Computed values

When a vacant Ca site (Va_Ca) in calcium niobium oxide Ca4Nb2O9 [P21/c] (at (0.41, 0.05, 0.16), Wyckoff 4e, for the growth condition that minimizes the defect's E_f) is calculated with r2SCAN with HSE06 band edges (remark: By its imaginary polar vibration the perfect crystal would distort at 0 K, and these numbers are for the undistorted form), the formation energy with Fermi level at valence band top (charge +4) is -1.22 eV, the formation energy with Fermi level at valence band top (charge +3) is -0.74 eV, the formation energy with Fermi level at valence band top (charge +2) is 0.04 eV, the formation energy with Fermi level at valence band top (charge +1) is 1.81 eV, the formation energy with Fermi level at valence band top (charge 0) is 3.06 eV and the formation energy with Fermi level at valence band top (charge -1) is 4.20 eV.

When a Cu-on-Hg antisite defect (Cu_Hg) in wurtzite-stannite Cu2HgS4Si (defect formation energy minimized over growth conditions) is calculated with r2SCAN with HSE06 band edges, the formation energy with Fermi level at valence band top (charge 0) is 0.91 eV and the formation energy with Fermi level at valence band top (charge -1) is 0.98 eV.

When La at the Ca position (La_Ca) in barium calcium aluminum phosphide Ba2CaAl2P4 [C2/m] (defect formation energy minimized over growth conditions) is calculated with r2SCAN+rVV10 with HSE06 band edges, the formation energy with Fermi level at valence band top (charge +1) is -0.71 eV and the formation energy with Fermi level at valence band top (charge 0) is 0.28 eV.

When a Ca-on-Ba antisite defect (Ca_Ba) in double perovskite Ba2CaO6Te (defect formation energy minimized over growth conditions) is calculated with r2SCAN with HSE06 band edges, the formation energy with Fermi level at valence band top (charge +2) is 0.63 eV, the formation energy with Fermi level at valence band top (charge -1) is 5.77 eV and the formation energy with Fermi level at valence band top (charge -2) is 10.09 eV.

When a vacant O site (Va_O) in BCoMgO4 [Pnma] (Wyckoff 4c, x = 0.05, y = 0.25, z = 0.74, in the chemical potential limit that most favors the defect) is calculated with r2SCAN with HSE06 band edges, the formation energy with Fermi level at valence band top (charge +1) is 0.27 eV and the formation energy with Fermi level at valence band top (charge 0) is 2.81 eV.

We ran r2SCAN+rVV10 with HSE06 band edges on Co at the Cu position (Co_Cu) in CuS3Sb [R-3] (defect formation energy minimized over growth conditions) (remark: further charges may be stable) and found that its formation energy with Fermi level at valence band top (charge +2) is -0.71 eV.

We ran r2SCAN with HSE06 band edges on a Ba interstitial (Ba_i) in BaO8P2Zn2 [P21/c] (defect formation energy minimized over growth conditions) (remark: further charges may be stable) and found that its formation energy with Fermi level at valence band top (charge +2) is -4.81 eV.

We ran r2SCAN with HSE06 band edges on Al on S's site in CuAlS2 [P-4m2] (in the growth that favours it most) and found that its formation energy with Fermi level at valence band top (charge +2) is 4.00 eV, its formation energy with Fermi level at valence band top (charge +1) is 3.45 eV, its formation energy with Fermi level at valence band top (charge 0) is 4.58 eV, its formation energy with Fermi level at valence band top (charge -1) is 6.22 eV and its formation energy with Fermi level at valence band top (charge -2) is 9.32 eV.

We ran r2SCAN with HSE06 band edges on V on Ta's site in AgTaO3 [R-3c] (in equilibrium with the phases into which the crystal would decompose) (remark: further charges may be stable) and found that its formation energy with Fermi level at valence band top (charge -2) is 5.64 eV and its formation energy with Fermi level at valence band top (charge -3) is 8.64 eV.

When Sn at the In position (Sn_In) in ordered In0.75Al0.25As [P-43m] (defect formation energy minimized over growth conditions) is calculated with r2SCAN+rVV10 with HSE06 band edges (remark: further charges may be stable), the formation energy with Fermi level at valence band top (charge +1) is -0.63 eV and the formation energy with Fermi level at valence band top (charge 0) is 0.40 eV.

We ran r2SCAN+rVV10 with HSE06 band edges on Re at the Mo position (Re_Mo) in 2H-moly disulfide (defect formation energy minimized over growth conditions) and found that its formation energy with Fermi level at valence band top (charge +1) is -0.02 eV, its formation energy with Fermi level at valence band top (charge 0) is 1.05 eV and its formation energy with Fermi level at valence band top (charge -1) is 2.50 eV.

We ran r2SCAN with HSE06 band edges on an Ag interstitial defect (Ag_i) in zinc-blende carborundum (defect formation energy minimized over growth conditions) (remark: further charges may be stable) and found that its formation energy with Fermi level at valence band top (charge +1) is 8.44 eV and its formation energy with Fermi level at valence band top (charge 0) is 10.63 eV.

When O at the N position (O_N) in CCa4N4 [Pnma] (Wyckoff 4c, x = 0.5, y = 0.25, z = 0.62, in the chemical potential limit that most favors the defect) is calculated with r2SCAN with HSE06 band edges, the formation energy with Fermi level at valence band top (charge +1) is -1.37 eV.

When a Sr-on-Mg antisite defect (Sr_Mg) in strontium magnesium arsenide SrMg2As2 [P-3m1] (defect formation energy minimized over growth conditions) is calculated with r2SCAN+rVV10 with HSE06 band edges, the formation energy with Fermi level at valence band top (charge 0) is 1.07 eV.

We ran r2SCAN with HSE06 band edges on Mg at the Cu position (Mg_Cu) in CCuLiO3 [P21/c] (defect formation energy minimized over growth conditions) (remark: further charges may be stable) and found that its formation energy with Fermi level at valence band top (charge +1) is 1.40 eV, its formation energy with Fermi level at valence band top (charge 0) is 3.66 eV and its formation energy with Fermi level at valence band top (charge -1) is 5.76 eV.

When Li on Cd's site in CsCdBr3 [P63/mmc] (in the growth that favours it most) is calculated with r2SCAN+rVV10 with HSE06 band edges (remark: further charges may be stable), the formation energy with Fermi level at valence band top (charge 0) is 1.02 eV and the formation energy with Fermi level at valence band top (charge -1) is 2.23 eV.